Simulation summary

Compound, Space group, System, Functional, Remark, Result, experiment
Ru₂AlSi, "P4/mmm, No. 123", -, r²SCAN, -, wavelength (dip in reflectance) 680 nm; reflectance (dip in reflectance) 17 %, -
CePdIn4, Cmcm, -, r²SCAN, -, net magnetic moment 0.0 μB per atom, -
Sr₄Zr₂TiO₈Se₂, "Pc, No. 7", -, HSE06, -, calculated band gap 2.7 eV, -
BaTiF₆, "R-3, No. 148", -, r²SCAN shifted to the HSE06 gap, -, onset of direct absorption at 1 per μm 7.25 eV; calculated onset above band gap 0.04 eV; onset of direct absorption at 10 per μm 7.33 eV; direct absorption at 589 nm 0.00 per μm; efficiency of an ideal solar cell 0.5 μm thick by direct absorption 0.0 %, -
RuRh, "P-3m1, No. 164", +1% uniaxial strain along [11-20], PBEsol, -, volume 13 Å³ per atom, -
LiNbO2, R3m, -, PBEsol+DMFT, -, largest lasting moment of a d shell in the paramagnet 0.000 μB; largest instantaneous moment of a d shell 1.511 μB, -
Sb₄As₃Se, "Pm, No. 6", -, r²SCAN+rVV10, -, unscreened plasma energy of free electrons 4.62 eV; least unscreened plasma energy over polarisations 3.18 eV; lowest plasmon 17.42 eV; plasmonic quality −ε1/ε2 at 633 nm 0.42; sunlight absorbed by an opaque piece 27 %; daylight through a 10 nm film 11 %, -
Na₂MnSiSe₄, "P-4, No. 81", -, HSE06, -, largest spin moment on one atom 4.462 μB, -
CaAgSb, Pnma, "interstitial H, in the growth that favours it most", r²SCAN with HSE06 band edges, -, formation energy with Fermi level at valence band top (charge +1) 1.76 eV; formation energy with Fermi level at valence band top (charge 0) 1.40 eV; formation energy with Fermi level at valence band top (charge -1) 1.41 eV, -
Sb₂OTe₂, "C2/m, No. 12", -, r²SCAN+rVV10, -, energy above hull 50 meV/atom; cohesive energy 3.21 eV/atom; density 6.17 g/cm³; formation energy with spin-orbit coupling -0.507 eV/atom, -
RhIr₃Ga₄, "P4/mmm, No. 123", -, r²SCAN, -, states at the Fermi level 0.34 per eV per atom, -
SiC, "P3m1, No. 156", -, GW (G0W0 from r²SCAN), -, calculated least direct gap 4.22 eV; quasiparticle weight at valence top 0.80; quasiparticle weight at conduction bottom 0.83, "SiC (cubic, F-43m): smallest direct gap = 6.0 eV (300 K)"
RbTlO₂, "R-3m, No. 166", -, r²SCAN, -, electron density of states mass 0.31 m_e; effective density of conduction states at 300 K 4.3e+18 per cm³; distance to the next conduction band 4.23 eV; hole mass 2.0 m_e; hole density of states mass 7.9 m_e; effective density of valence states at 300 K 5.6e+20 per cm³, -
Ba₂Pd₂Zn₃, "C2/m, No. 12", -, r²SCAN, -, permittivity at 633 nm (ε1) -7.3; permittivity at 633 nm (ε2) 13, -
Sr₂GaO₃H, "I4mm, No. 107", -, r²SCAN, -, static dielectric constant 14, -
RhCo6Pt, P4/mmm, "-4.5% biaxial strain in the (100) plane, other dimensions held", PBEsol, doubtful, energy relative to the unstrained cell 84.80 meV/atom, -
SrZnO₂, "R-3m, No. 166", -, r²SCAN, -, field gradient Vzz (Sr) 4.96 ×10²¹ V/m²; field gradient's asymmetry (Sr) 0.00; quadrupole coupling size (Sr) 36.6 MHz; highest NQR line (Sr) 6.10 MHz; field gradient Vzz (Zn) -21.6 ×10²¹ V/m²; field gradient's asymmetry (Zn) 0.00, -
GdCuIn, "P-62m, No. 189", -, r²SCAN, -, mean Bader charge (Gd) 1.41 e; mean Bader charge (Cu) -0.94 e; mean Bader charge (In) -0.46 e, -
NaCeOsH6, F-43m, 189Os Mössbauer spectrum, r²SCAN, -, isomer shift against a source of ¹⁸⁹Ir (Os) -0.02 mm/s; quadrupole coupling (Os) 0.00 mm/s, -
Ag₅Sn₂, "P-1, No. 2", +1.6% biaxial strain in the (010) plane, PET-MAD-S 1.6 (machine-learned potential), -, volume 20 Å³ per atom, -
CoPd₂Pt₂(001) surface, "I4/mmm, No. 139", "outermost layer Pd, subsurface Pt", r²SCAN, -, tensile surface stress averaged over directions 1.8 N/m, -
CsVCl₁₄, "C2, No. 5", -, HSE06, -, sizes of the largest moments within atomic spheres (V) 0.79 μB; sizes of the largest moments within atomic spheres (Cl) 0.14 μB, -
LaNi₄Rh, "Cmmm, No. 65", -, r²SCAN, -, magnetisation 0.29 T; spin polarisation at Fermi level -51 %, -
Sc₃PSe₂, "C2/m, No. 12", -, r²SCAN, -, formation energy -1.9 eV per atom, -